r2SCAN+D3(BJ)-ATM predicts that CsNaCd2Sb2 (P-3m1) has a volume of 32 Å³/atom.

r²SCAN predicts that BaSn2 (P-3m1) has a density of 5.76 g/cm³, an energy above competing phases of -51 meV/atom, a cohesive energy of 3.52 eV/atom and a states at Fermi level of 0.04 per eV per atom.

r²SCAN gives Pt3Cd (Cmmm) a mean phonon frequency (Pt) of 109 cm-1 and a mean phonon frequency (Cd) of 144 cm-1.

r²SCAN gives non-crystalline zirconium tellurium oxide (Zr0.42Te0.58O2) (remark: a learned potential made the glass) a static dielectric constant of 18.392.

r²SCAN predicts that Sc4Ni3Pt2 (C2/m) has an energy of formation of -0.8 eV/atom.

r2SCAN+U gives Cu6SnTa6SiO22 (R-3) a net moment of 0.0 μB/atom.

HSE06+D3 gives Fe2(S2)(SO4)2·22H2O (P-1) (remark: the magnetic order is undecided) a net moment of 0.0 μB/atom.

r²SCAN predicts that CsInTlBi (R3m) has a calculated band gap of 0.0 eV.

r2SCAN+rVV10 predicts that SrYAuTe3 (P21/m) has a mean electron mass of 0.37 m_e.

r²SCAN predicts that Sc8PdAg2 (C2/m) has a resistivity times mean free path along worst axis of 84.5 ×10⁻¹⁶ Ω m².

r²SCAN gives Y6InP2Se3 (C2/m) a states at the Fermi level per eV per atom of its element (Y 4d) of 0.44, a states at the Fermi level per eV per atom of its element (In 5s) of 0.005, a states at the Fermi level per eV per atom of its element (In 5p) of 0.40, a states at the Fermi level per eV per atom of its element (P 3p) of 0.056 and a states at the Fermi level per eV per atom of its element (Se 4p) of 0.068.

r2SCAN + SOC predicts that CB electrons in Ca2ZnSi2O7 (P-421m) has a Seebeck coefficient at 600 K (doping 1e+18 per cm³) of -490 μV/K, a Seebeck coefficient at 600 K (doping 1e+19 per cm³) of -294 μV/K and a Seebeck coefficient at 600 K (doping 1e+20 per cm³) of -121 μV/K.